Computed values

crystal, symmetry, theory, net magnetic moment per formula unit [μB]
La3LiSe4, Pm-3m, r2SCAN+rVV10, 0.00
NbNiO4, P2/c, r2SCAN meta-GGA, 1.00